First-principles data

## (100)-oriented Ru2PuSi2 surface (#139), 4.1 Å thick
DFT (PBEsol) results
WF: 4.48 eV

## (011)-oriented ZrSc2N3 surface (#71), terminated by Sc over N and Sc
r2SCAN meta-GGA results
WF: 3.40 eV

## W7Mo (R-3m), (12-32) surface
r2SCAN meta-GGA results
WF: 4.27 eV

## (112)-oriented Ga2NiDy surface (#63), spin-unpolarized
r2SCAN meta-GGA results
WF: 3.95 eV